Calculated properties

| crystal | symmetry | theory | result | observed |
|---|---|---|---|---|
| AgNbO3 | Pmc21 | r2SCAN | volumetric mass density 6.72 g cm⁻³; energy above the lowest-energy combination of other phases 15 meV atom⁻¹; cohesive energy 5.64 eV atom⁻¹ | AgNbO3 (perovskite type): density = 6.782 g/cm³ (X-ray cell volume) |
| Ir7 La2 | R-3m | r2SCAN | volumetric mass density 16.39 g cm⁻³; energy above the lowest-energy combination of other phases 20 meV atom⁻¹; cohesive energy 6.92 eV atom⁻¹; electronic density of states at the Fermi level N(E_F) 0.88 per eV per atom | - |
| S4 Si1 Zn2 | I-42m | r2SCAN | volumetric mass density 3.29 g cm⁻³; energy above the lowest-energy combination of other phases 3 meV atom⁻¹ | - |
| K2Zn2BeO4 | Cc | r2SCAN | volumetric mass density 4.04 g cm⁻³; energy above the lowest-energy combination of other phases 33 meV atom⁻¹; cohesive energy 4.05 eV atom⁻¹ | - |
| Al1 B2 O6 Rh1 | R-3 | r2SCAN | volumetric mass density 4.86 g cm⁻³; energy above the lowest-energy combination of other phases 6 meV atom⁻¹; cohesive energy 6.20 eV atom⁻¹ | - |
| P1 Rh1 S1 | Pmn2_1 | r2SCAN | volumetric mass density 5.90 g cm⁻³; energy above the lowest-energy combination of other phases 39 meV atom⁻¹; cohesive energy 4.76 eV atom⁻¹ | P1 Rh1 S1 (pyrite type): density = 6.14 g/cm³ (298 K, X-ray density) |
| O4 Sc1 Tl5 | C2/c | r2SCAN+rVV10 | volumetric mass density 9.34 g cm⁻³; cohesive energy 4.17 eV atom⁻¹ | - |
| Ag1 S6 Ti3 | R-3 | r2SCAN+rVV10 | volumetric mass density 3.85 g cm⁻³; energy above the lowest-energy combination of other phases 1 meV atom⁻¹; cohesive energy 5.00 eV atom⁻¹; electronic density of states at the Fermi level N(E_F) 0.40 per eV per atom | - |
| BaIn4Sn4 | I4/mmm | r2SCAN+rVV10 | volumetric mass density 6.74 g cm⁻³; energy above the lowest-energy combination of other phases 65 meV atom⁻¹; cohesive energy 3.19 eV atom⁻¹; electronic density of states at the Fermi level N(E_F) 0.23 per eV per atom | - |
| Au1 F8 Pb1 | C2/m | r2SCAN | volumetric mass density 6.34 g cm⁻³; energy above the lowest-energy combination of other phases 58 meV atom⁻¹; cohesive energy 2.81 eV atom⁻¹ | - |
| Bi5 La3 Ti1 | P6_3/mcm | r2SCAN | volumetric mass density 9.26 g cm⁻³; energy above the lowest-energy combination of other phases -12 meV atom⁻¹; cohesive energy 4.04 eV atom⁻¹; electronic density of states at the Fermi level N(E_F) 0.33 per eV per atom | - |
| Br2 Li5 N1 | Immm | r2SCAN+rVV10 | volumetric mass density 2.56 g cm⁻³; energy above the lowest-energy combination of other phases -13 meV atom⁻¹; cohesive energy 3.10 eV atom⁻¹ | - |